Calculated properties

With HSEsol, we obtain for Zn3WN4 in Pmn21 a net spin moment of 0.0 Bohr magnetons per atom.

With r2SCAN, we obtain for α-Mg2C3 a highest infrared-active longitudinal optical mode frequency of 1853 cm^-1.

Calculations on a N atom occupying an O site in Sr–Ti–O glass (20 at.% Sr, 20 at.% Ti and 60 at.% O) (site average) with HSE06 (remark: this method missed its lab check; a learned potential made the glass; often inside a band) yield a vertical charge transition level above the VBM, charge 0 to +1 of 0.10 eV and an EC − Et, vertical transition 0 → +1 of 4.71 eV.

Calculations on wurtzite ZnS with HSE06 yield a lattice contribution to the thermal conductivity at room temperature, maximum over all directions (Boltzmann transport, HSE06) of 36.62 W/m-K.

Calculations on CaPdBi in #62 with r2SCAN yield a ρλ along the worst axis of 26.2 ×10⁻¹⁶ Ω m².

Calculations on Sm2Pd2In in #127 with r2SCAN yield a magnitude of the In quadrupole coupling constant of 145 MHz and a highest-frequency In NQR line of 24.2 MHz.

With MACE-MPA-0 (machine-learned potential), we obtain for ordered Sc4.5Al1.5N in #164 a volume of 19 Å^3/atom.

Calculations on SrAuZn2In in Imm2 with r2SCAN yield a Fermi-level DOS including spin-orbit effects of 0.49 per eV per atom.

Calculations on holes in RbAlF4 in #123 with HSE06+SOC yield a S (300 K, doping 1e+18 cm⁻³) of 793 μV/K, a S (300 K, doping 1e+19 cm⁻³) of 595 μV/K, a S (300 K, doping 1e+20 cm⁻³) of 397 μV/K and a S (300 K, doping 1e+21 cm⁻³) of 207 μV/K.

Calculations on Tl2YScS4 in #10 with r2SCAN+rVV10 yield an average Bader charge of Tl of 0.62 e, an average Bader charge of Y of 2.01 e, an average Bader charge of Sc of 1.88 e and an average Bader charge of S of -1.28 e.

Calculations on Hf2CuAs in #11 with r2SCAN yield a 44 component of the elastic stiffness tensor in Voigt notation of 130 GPa, a 55 component of the elastic stiffness tensor in Voigt notation of 79.1 GPa, a 66 component of the elastic stiffness tensor in Voigt notation of 94.2 GPa, a 15 component of the elastic stiffness tensor in Voigt notation of -6.2 GPa, a 25 component of the elastic stiffness tensor in Voigt notation of 7.8 GPa and a 35 component of the elastic stiffness tensor in Voigt notation of -14.1 GPa.

Calculations on Ba3Pt2 in #166 with r2SCAN+rVV10 yield a DOS at EF of 0.35 per eV per atom.